DFT results

r2SCAN predicts that Zr6Ir5Pd (space group P2/m) has a real dielectric function ε1(633 nm) of -5.5 and an imaginary part of the dielectric function at 633 nm of 14.
HSE06 gives As at the N position (AsN) in a-N-Si (42.9 at.% Si, balance N) (remark: this method failed its lab check in oxides; a learned potential made the glass) a standard deviation of the (+1/0) trap level above EV among sites of 0.41 eV.
r2SCAN predicts that hexagonal AlPdGd (space group P-62m, no. 189) has a plasma frequency of 3.46 eV, a root mean square (RMS) electron velocity on the Fermi surface of 4.06 ×10⁵ m/s, an interconnect figure of merit ρλ of 17.8 ×10⁻¹⁶ Ω m², a lowest free-carrier plasma energy of 2.75 eV, a largest principal plasma frequency of 4.56 eV and a product of bulk resistivity and mean free path (ρ0λ) along the optimal axis of 10.4 ×10⁻¹⁶ Ω m².
r2SCAN predicts that orthorhombic InMg2PN4 (010) (space group Pmn2_1, no. 31) (terminated by Mg2N2 over PN) has a perpendicular relaxation of the outermost nitrogen atoms away from the slab's central plane of -0.04 Å and a perpendicular relaxation of the outermost magnesium atoms away from the slab's central plane of -0.20 Å.
r2SCAN+rVV10 gives cubic NaBr(100) deposited on tetragonal CdSnAs2(100) a work of interfacial separation of 0.200 J m⁻², a shortest interatomic distance across the interface of 2.90 Å and a potential step due to the interface dipole of -0.128 eV.
HSE06 gives monoclinic ZnCd5SeS3Te2 (space group Cm, no. 8) ((010) plane strained biaxially by -3%) a calculated minimum direct band gap of 1.600 eV, an E_strained − E_unstrained of 12.01 meV/atom and a mean in-plane normal stress in the tension-positive convention of -2.204 GPa.
r2SCAN with HSE06 band edges predicts that F at the S position (FS) in monoclinic SnHgCu2SeS3 (space group Cm, no. 8) (2a site (0.89, 0, 0.77), most favorable growth conditions for the defect) (remark: further charges may be stable) has a defect formation energy at the valence band maximum (q = +1) of 0.61 eV, a defect formation energy at the valence band maximum (q = -1) of 1.75 eV and a defect formation energy at the valence band maximum (q = -2) of 3.30 eV.
r2SCAN predicts that tetragonal Ni4CaSi2 (space group P4_2/mnm, no. 136) has a single-crystal elastic constant C11 of 205 GPa, a single-crystal elastic constant C12 of 111 GPa, a single-crystal elastic constant C13 of 127 GPa, a single-crystal elastic constant C33 of 241 GPa, a single-crystal elastic constant C44 of 95.8 GPa and a single-crystal elastic constant C66 of 111 GPa.